formula, symmetry, case, functional, work function φ [eV]
Ti4TaOs, C2/m, (11-2) surface, DFT (r2SCAN), 4.43
Ru3LaB2, P6/mmm, "(0001) facet, terminated by LaB2 over 3 Ru", DFT (r2SCAN), 1.67
WMo2B2, Cmmm, (010) surface, DFT (r2SCAN), 4.84
β-W-type InNb3, -, (2 2 1) facet, DFT (r2SCAN), 3.94
Sn2Pd4LaBa, P-6m2, "(10-10) facet, terminated by a half layer of BaPd2 over LaPd2", DFT (r2SCAN), 3.11
L12-ordered PtFe3, -, (1 1 1) facet, DFT (r2SCAN), 4.87
Pd3Fe5, C2/m, (1 1 1) facet, DFT (r2SCAN), 4.62
CoFeGe4, Cmmm, "(1 1 0) facet, terminated by a half layer of Co over Ge", DFT (r2SCAN), 4.02
Ti3C2N, Immm, "(0 0 1) facet, terminated by a half layer of TiN over TiC", DFT (r2SCAN), 2.99
CuHf5Sb3, P63/mcm, (0001) facet, DFT (r2SCAN), 3.42
BeHf2Si, P21/m, (0 1 2) facet, DFT (r2SCAN), 4.28
Y8C3O, R-3m, "(10-17) surface, ending in 2 Y over 2 Y, CO and 2 Y", r2SCAN+rVV10, 3.63
Re2ScC2, P-3m1, (01-11) facet, DFT (r2SCAN), 3.70
Mo3W, R-3m, "(11-20) facet, terminated by 2 Mo over WMo", DFT (r2SCAN), 4.57
RhV4, C2/m, "(0 1 0) facet, 4.1 Å film", hybrid DFT (HSE06), 4.45
Cr2BaAs2, I4/mmm, (1 0 3) facet, DFT (r2SCAN), 3.55